formula	space group	method	states at the Fermi level [per eV per atom]
CaCo5Si3	Cmcm, no. 63	DFT-r2SCAN	0.43